At the r2SCAN+rVV10 level, C8H12BrNO3 [P1] shows an electron effective mass along an axis tilted 2 degrees from [110] of 1.9 m₀ and an electron effective mass along an axis tilted 15 degrees from [1−10] of 24 m₀. According to r2SCAN+rVV10, Ba4TeAt4 [C2/m] has a ħω_p of 2.26 eV, a root mean square (RMS) electron velocity on the Fermi surface of 4.35 ×10⁵ m/s, a product of electrical resistivity ρ and carrier mean free path λ of 45.0 ×10⁻¹⁶ Ω m², a lowest plasma frequency ω_p of 1.41 eV, a plasma frequency along the direction where it is highest of 2.79 eV and a ρλ product along the best axis of 30.4 ×10⁻¹⁶ Ω m².